Computed values

DFT (LDA) predicts that trigonal SiGe7 [P3m1] has a cell volume of 174.2 Å³ and a number of formula units Z of 1.
DFT-PBEsol gives tetragonal SrAl6 [P42/mnm] a cell volume (Z = 2) of 280.3 Å³.
PET-MAD-S 1.6 (machine-learned potential) gives monoclinic Mg4CdZnSe6 [P2/m] a cell volume (12 atoms) of 248.3 Å³.
DFT-r2SCAN predicts that monoclinic TaNb10 [C2/m] has a cell volume (Z = 2) of 396.3 Å³ and a volume per atom of 18.01 Å³.
DFT-r2SCAN gives tetragonal Pt2RhAl [P4/mmm] a cell volume (4 atoms) of 57.40 Å³.
DFT-r2SCAN predicts that Hf2ZnGa [Amm2] has a cell volume of 145.5 Å³ and a number of atoms in the cell of 8.
r2SCAN+D4 gives AgI [P63/mmc] a cell volume of 395.4 Å³ and a number of formula units Z of 6.
DFT-PBEsol predicts that tetragonal CdInGaSe4 [I-4] has a cell volume (Z = 2) of 370.1 Å³.
rev-vdW-DF2 gives trigonal Sc6SeTe8 [P3m1] a cell volume of 433.7 Å³ and a number of formula units Z of 1.
r2SCAN+rVV10 gives C14H12N2O3 [P-1] a cell volume of 544.4 Å³ and a number of atoms in the cell of 62.
r2SCAN+rVV10 gives C13H12N4O [P21] a cell volume of 556.2 Å³, a number of formula units Z of 2 and a volume per atom of 9.270 Å³.
DFT (LDA) predicts that rhombohedral Rb3Sc2AlSb3H3 [R3] has a cell volume (hexagonal axes, Z = 3) of 981.3 Å³ and a volume per atom of 27.26 Å³.